Computed values

When Ca$_2$Ag$_3$AuIn$_2$ (space group P$\bar{4}$m2) is calculated with PBEsol, the unit cell volume (8 atoms) is 165.6 Å³.
We ran PBEsol on Mg$_2$GeSiP$_4$ (space group I$\bar{4}$) and found that its volume of the conventional unit cell is 340.9 Å³, its number of formula units Z is 2 and its volume per atom is 21.30 Å³.